Simulation summary

| Crystal | Space group | Functional | Remark | Result |
|---|---|---|---|---|
| cubic Laves phase Mo₂Zr | - | MACE-MPA-0 (a learned potential that was trained on PBE), at its own relaxed structure and not DFT's | - | unit cell volume (24 atoms) 439.9 Å³; volume per atom 18.33 Å³ |
| rock-salt GeSe | Fm-3m | r2SCAN | - | unit cell volume 177.2 Å³; number of formula units Z 4 |
| rhombohedral Th₃LaN₅ | R3m | r2SCAN | - | unit cell volume (hexagonal axes) 479.8 Å³; number of atoms in the cell 27 |
| trigonal K₃CsS₄ | P-3m1 | r²SCAN+rVV10 | - | unit cell volume 256.0 Å³; number of atoms in the cell 8 |
| monoclinic InAuSSe | Cm | PET-OMat-S (machine-learned potential) | - | unit cell volume (Z = 2) 228.2 Å³ |
| rhombohedral ZnNdPO | R-3m | PBEsol | - | unit cell volume (hexagonal axes, 24 atoms) 401.7 Å³ |
| scheelite-type WCaO₄ | - | PET-OMAD-S (machine-learned potential) | - | unit cell volume 307.3 Å³; number of formula units Z 4; volume per atom 12.81 Å³ |
| trigonal ZnO | P3m1 | PBEsol+D3 | - | unit cell volume (Z = 6) 139.0 Å³ |
| K4Pb2Bi3Sb | Cm | PET-MAD-S 1.6 (machine-learned potential) | - | unit cell volume 885.9 Å³; number of atoms in the cell 20 |
| tetragonal Pd₆PtV | P4/mmm | HSE06 | doubtful | unit cell volume 119.3 Å³; number of formula units Z 1 |
| tetragonal Co₅Y₂LuCa₂C₅ | P4₂/mmc | r2SCAN | - | unit cell volume 462.6 Å³; number of formula units Z 2 |
| rhombohedral Sn₄AgCo₂ | R-3m | r2SCAN | - | unit cell volume (hexagonal axes, Z = 3) 410.6 Å³ |
| pyrite-type SiP₂ | - | PBEsol | - | unit cell volume (Z = 4) 184.3 Å³ |
| orthorhombic NiFeNb₃ | Fmmm | SevenNet-l3i5 (machine-learned potential) | - | unit cell volume 622.7 Å³; number of formula units Z 8 |
| monoclinic Al₂GaInCd₂O₈ | Pm | MACE-MPA-0 (machine-learned potential) | - | unit cell volume 168.7 Å³; number of formula units Z 1; volume per atom 12.05 Å³ |
| orthorhombic Ru₂BiO₅ | Pnn2 | r²SCAN+rVV10 | - | unit cell volume 390.7 Å³; number of formula units Z 4; volume per atom 12.21 Å³ |